First-principles data

1. hexagonal SnTi<sub>4</sub>PN<sub>2</sub> [P-6m2]: r2SCAN meta-GGA electronic DOS at the Fermi energy 0.53 per eV per atom
2. orthorhombic SnHgCu<sub>2</sub>Te<sub>2</sub>Se<sub>2</sub> [Fmm2]: r²SCAN+rVV10 electronic DOS at the Fermi energy 0.041 per eV per atom